| Crystal | Symmetry | System | Functional | Remark | Result |
|---|---|---|---|---|---|
| Sr2BiGaTe5 | Cmc21 | - | r2SCAN+rVV10 | - | nearest neighbours (Ga–Te) 2.58 Å; nearest neighbours (Bi–Te) 2.98 Å; nearest neighbours (Sr–Te) 3.34 Å |
| Na2AuSb | Cmcm | temp. 300 K | r2SCAN+rVV10 | - | lattice thermal conductivity (a) 0.88 W/(m K); lattice thermal conductivity (b) 0.75 W/(m K); lattice thermal conductivity (c) 1.1 W/(m K) |
| CsTlMoBr6 | P-31c | - | r2SCAN+U+rVV10 | - | quadrupole coupling size (Br) 170 MHz; highest NQR line (Br) 90.8 MHz |
| Ag2InGaTe2Se2 (2 0 -1) surface | C2 | top layer AgInTe2, then AgGaSe2, from the bulk band edges | HSE06 hybrid DFT | - | surface electron affinity 4.57 eV |
| Li4SrCu3F12 | Im-3 | - | HSE06 hybrid DFT | - | sizes of the largest moments within atomic spheres (Cu) 0.81 μB |
| junction between SrZr0.25Ti0.75O3 and Na0.5Ag0.5NbO3, pseudomorphic on NdGaO3(001) | - | - | a dielectric-dependent hybrid+SOC | this method failed a lab check: barrier for electrons | electron barrier from the first layer into the second -0.539 eV |
| La6Fe9Al4As | I4/mcm | - | r2SCAN meta-GGA | - | net moment 0.00 μB per atom |
| CdGaSbS | R3m | Ga vacancy | r2SCAN+rVV10 with HSE06 band edges | further charges may be stable | zero phonon line (hole capture at charge -2) 0.67 eV; relaxation energy (hole capture at charge -2) 0.17 eV; mean phonon energy (hole capture at charge -2) 18 meV; lower bound on the Huang Rhys factor (hole capture at charge -2) 9.4; classical barrier to nonradiative capture (hole capture at charge -2) 0.39 eV; emission peak if radiative (hole capture at charge -2) 0.51 eV |
| RbCuPaTe3 | Cmcm | - | r2SCAN+rVV10 | - | nearest neighbours (Cu–Te) 2.63 Å; nearest neighbours (Pa–Te) 3.05 Å; nearest neighbours (Rb–Te) 3.61 Å |
| Sc2AlN | P63/mmc | - | r2SCAN meta-GGA | - | interband ε2 (0.5 eV) 31; interband ε2 (0.75 eV) 36; interband ε2 (1 eV) 13; interband ε2 (1.25 eV) 12; interband ε2 (1.5 eV) 12; interband ε2 (2 eV) 10 |
| Sr(ClO3)2 | Fdd2 | - | r2SCAN meta-GGA | - | strongest infrared line 900 cm-1; strongest infrared line's intensity 914 km/mol; total infrared intensity 3818 km/mol; highest polar longitudinal frequency 1083 cm-1 |
| Ca2MgBi2 | P2_1/c | - | r2SCAN+rVV10 | - | elastic constant (C11) 61.9 GPa; elastic constant (C12) 28.0 GPa; elastic constant (C13) 13.4 GPa; elastic constant (C22) 61.9 GPa; elastic constant (C23) 22.9 GPa; elastic constant (C33) 68.7 GPa |
| Ba3Ni(CN)3 | P6_3/m | - | r2SCAN meta-GGA | - | interband ε2 (3 eV) 2.3; interband ε2 (5 eV) 1.9 |
| Ba4Pt3Cu | Pmm2 | - | r2SCAN meta-GGA | - | states at the Fermi level per eV per atom of its element (Ba 5d) 0.33; states at the Fermi level per eV per atom of its element (Pt 5d) 0.070; states at the Fermi level per eV per atom of its element (Cu 3d) 0.041 |
| Cs2Na2OAt2 | I4/mmm | - | r2SCAN meta-GGA | - | volume 37.3 Å³ per atom |
| YMg7Ag5 | Imm2 | - | r2SCAN meta-GGA | - | absorption of a small sphere in water (400 to 700 nm) 24 μm²/μm³; absorption of a small sphere in water (700 to 1350 nm) 2.5 μm²/μm³ |
| TiCu3Zn9 | C2/m | - | r2SCAN meta-GGA | - | plasma frequency 3.75 eV; rms Fermi velocity 4.61 ×10⁵ m/s; resistivity times mean free path 17.4 ×10⁻¹⁶ Ω m²; lowest plasma frequency 3.33 eV; highest plasma frequency 4.42 eV; resistivity times mean free path along best axis 13.3 ×10⁻¹⁶ Ω m² |
| In3AlP2Sb2 | Pm | - | PET-MAD-S 1.6 (machine-learned potential) | - | bulk modulus 54 GPa |
| Cu2CdSiS4(010) covered by CuPN2(110) | - | - | r2SCAN+rVV10 with HSE06 band edges | - | valence offset (film less substrate) -0.0388 eV; conduction offset (film less substrate) 0.892 eV |
| Li4HfPtO6 | C2 | - | r2SCAN+D3(BJ)-ATM | - | mean electron mass 2.20 electron masses |
| CuCo3Sn2S8 | Imm2 | - | r2SCAN meta-GGA | - | calculated band gap 0.00 eV |
| Cu2CdSiSeS3 | Cm | Cu vacancy | r2SCAN with HSE06 band edges | - | transition level above valence band (0/-1) 0.12 eV; transition level below conduction band (0/-1) 1.97 eV |
| Ba2HoInSe5 | Cmc2_1 | - | r2SCAN+rVV10 | - | elastic constant (C11) 90.4 GPa; elastic constant (C12) 23.4 GPa; elastic constant (C13) 32.5 GPa; elastic constant (C22) 55.4 GPa; elastic constant (C23) 28.2 GPa; elastic constant (C33) 62.3 GPa |
| Ti2CuGe | P4/mmm | - | HSEsol | - | lowest optical phonon at the zone centre (negative if imaginary) 128.8 cm⁻¹ |
| KNaTi2Te4 | P2/c | - | r2SCAN meta-GGA | the magnetic order is undecided | net moment 0.25 μB per atom |
| WMoTeSe3 | P-6m2 | - | r2SCAN+rVV10 and r2SCAN | - | mean longitudinal polar phonon 32 meV |
| C4H6N4O3Se2 | P-1 | -0.8% (100) biaxial strain | rVV10 | - | mean electron mass 2.71 electron masses |
| Rb2Cu2Mn2TeS3 | C2 | - | DFT (PBEsol) | not the ground state | volume 22.6 Å³ per atom |
| Ta4Ir5Zn (1 0 1) surface | P4/mmm | 11.4 Å thick film | optPBE-vdW | - | density of states within about 0.2 eV of the Fermi level 0.759 states/eV per atom |
| Pb2MgMoO6 | C2/m | - | DFT (PBEsol) | - | density 8.400 g/cm³; mean distance to the nearest neighbour 2.063 Å; lattice constant a 9.651 Å; lattice constant b 5.599 Å; lattice constant c 5.670 Å; β of the conventional cell 125.5 ° |
| V2O3F3 | P1 | - | HSE06 hybrid DFT | - | calculated least direct gap 2.85 eV |
| NiIrTe6 | R-3 | - | r2SCAN meta-GGA | - | field gradient Vzz (Ni) -1.34 ×10²¹ V/m²; field gradient's asymmetry (Ni) 0.00; quadrupole coupling size (Ni) 5.25 MHz; highest NQR line (Ni) 2.62 MHz; field gradient Vzz (Te) -17.2 ×10²¹ V/m²; field gradient's asymmetry (Te) 0.59 |